Crystal & Symmetry & Functional & Result \\
\hline
BaYAu2Ge2 & P-6m2 & PBE & volume of the unit cell 148.0 Å³; number of atoms in the cell 6 \\
NaLiSeO$_4$ & #82 & r2SCAN & unit cell volume 206.4 Å³; number of atoms in the cell 14 \\